| compound | space group | method | remark | result |
|---|---|---|---|---|
| Ta$_4$CoCuAl$_4$ | Amm2, No. 38 | PET-OMat-S (machine-learned potential) | - | conventional cell volume 308.6 Å³; number of atoms in the cell 20 |
| HfPd | Cmcm, No. 63 | r2SCAN | - | volume of the conventional unit cell (Z = 4) 147.9 Å³ |
| Pd | Im-3m | GFN1-xTB (tight binding) | - | unit-cell volume (2 atoms) 31.58 Å³ |
| SrPSe$_3$ | P2$_1$/c, No. 14 | PBE | - | conventional cell volume 556.1 Å³; number of atoms in the cell 20 |
| Mg2PAs3 | Cmc21 | r2SCAN | - | unit cell volume 583.2 Å³; number of formula units Z 4 |
| monazite-type SrSeO$_4$ | - | vdW-DF2 | - | cell volume (24 atoms) 375.1 Å³ |
| KCuNiF$_6$ | R-3m, No. 166 | r2SCAN+U | - | unit cell volume (hexagonal axes, 54 atoms) 698.8 Å³; volume per atom 12.94 Å³ |
| HgS | C2/c, No. 15 | r2SCAN+rVV10 | - | cell volume V (8 atoms) 194.6 Å³ |
| Sc3InAl2N6 | C2 | r2SCAN | - | conventional cell volume 254.9 Å³; number of atoms in the cell 24 |
| rhombohedral LaOF | R-3m, No. 166 | SevenNet-0 (machine-learned potential) | - | conventional cell volume (hexagonal axes, 18 atoms) 291.1 Å³ |
| NiBi$_2$Se | R-3m, No. 166 | r2SCAN | - | volume of the conventional unit cell (hexagonal axes) 896.4 Å³; number of formula units Z 9 |
| Cs$_2$AgGeBr$_5$Cl | I4mm, No. 107 | HSE06 | - | unit cell volume (20 atoms) 642.5 Å³; volume per atom 32.13 Å³ |
| NiPd$_3$In$_4$ | Im-3m, No. 229 | r2SCAN | - | cell volume (16 atoms) 272.0 Å³ |
| NaTiOF3 | P21/c | r2SCANh | - | cell volume (24 atoms) 304.3 Å³ |
| Mg$_2$Cd$_4$Se$_5$S | P1, No. 1 | r2SCAN | - | unit cell volume 328.0 Å³; number of atoms in the cell 12 |
| Li$_2$Ga$_2$S$_3$Se | C2, No. 5 | optB88-vdW | - | volume of the conventional unit cell 337.1 Å³; number of formula units Z 2 |
| SiC2N4 | Pn-3m | SevenNet-0 (machine-learned potential) | - | unit cell volume (14 atoms) 298.1 Å³ |
| LaYRhPd | Amm2, No. 38 | r2SCAN+rVV10 | - | volume of the conventional unit cell (8 atoms) 181.3 Å³ |
| Ca$_3$Ag$_2$Sn | P4/mmm, No. 123 | HISS | - | cell volume V 162.3 Å³; number of formula units Z 1 |
| Ca$_2$AlNbO$_6$ | I4/m, No. 87 | MACE-MPA-0 (machine-learned potential) | - | volume of the unit cell (20 atoms) 230.3 Å³ |
| WGaS$_4$ | C2/m, No. 12 | HSE12s | - | unit cell volume (24 atoms) 461.4 Å³ |
| WRu$_2$ | C2/m, No. 12 | r2SCAN | - | unit cell volume (12 atoms) 172.1 Å³ |
| Pb$_2$Br$_3$Cl | P3m1, No. 156 | r2SCAN+rVV10 | - | unit-cell volume 407.5 Å³; number of formula units Z 2; volume per atom 33.96 Å³ |
| SrCdBi$_2$ | I4/mmm, No. 139 | r2SCAN+rVV10 | - | unit cell volume (Z = 4) 495.0 Å³; volume per atom 30.94 Å³ |
| Rb$_2$NaNO$_4$ | P2$_1$/m, No. 11 | r2SCAN | - | cell volume 237.8 Å³; number of atoms in the cell 16; volume per atom 14.86 Å³ |
| Pt$_2$Cu | I4/mmm, No. 139 | EAM (force field) | - | unit cell volume 81.45 Å³; number of formula units Z 2; volume per atom 13.57 Å³ |
| Bi$_2$SeS$_2$ | Pnma, No. 62 | r2SCAN+rVV10 | - | cell volume V 532.4 Å³; number of atoms in the cell 20 |
| LiCoF$_4$ | P2$_1$/c, No. 14 | MACE-MPA-0 (machine-learned potential) | not the ground state | unit cell volume 140.2 Å³; number of atoms in the cell 12 |
| Cr$_2$PtAu$_5$ | I4/mmm, No. 139 | PET-OMat-S (machine-learned potential) | - | volume of the unit cell 270.4 Å³; number of atoms in the cell 16; volume per atom 16.90 Å³ |
| RbPbI$_3$ | R-3c, No. 167 | PET-OMat-S (machine-learned potential) | - | unit-cell volume (hexagonal axes) 1477 Å³; number of atoms in the cell 30; volume per atom 49.23 Å³ |
| Sn$_2$Si$_4$CGe$_5$ | P1, No. 1 | PBE | doubtful: it relaxed to a cell whose proportions differ from the given one's by over 8% | cell volume V (Z = 1) 263.5 Å³; volume per atom 21.96 Å³ |
| CsCl-type AgZn | - | revPBE | - | unit cell volume (Z = 1) 33.05 Å³ |